First-principles data

## Cs₂Mg₃Te₄ [Ibam, No. 72]
r2SCAN+rVV10 results
distance to the convex hull: 0.0 meV/atom
atomisation energy per atom: 3.12 eV atom⁻¹
theoretical density: 4.19 g/cm^3
formation energy with SOC: -1.221 eV atom⁻¹

## C40 TaSi₂ [P6₂22, No. 180], calculated at 600 K
DFT (r2SCAN) results
median free path of the heat carriers: 67 nm
median heat-carrier speed: 3.8 km s⁻¹
median lifetime of the phonons responsible for heat conduction: 16 ps